First-principles data

When LaYPd<sub>4</sub>Sn<sub>2</sub> (R-3m) is calculated with DFT (r2SCAN), the optical dielectric constant (real part, 633 nm) is -1.4 and the imaginary part of the dielectric constant at a wavelength of 633 nm is 11.
We ran r2SCAN+U and HSE06 on SrCoAs<sub>2</sub>O<sub>7</sub> (P2<sub>1</sub>/c) and found that its electronic dielectric constant is 3.00, its ionic dielectric constant is 4.93, its index of refraction is 1.73, its n<sub>max</sub> − n<sub>min</sub> is 0.015, its reflectivity below the band gap is 0.072 and its α<sub>el</sub> is 14.5 Å³ per formula unit.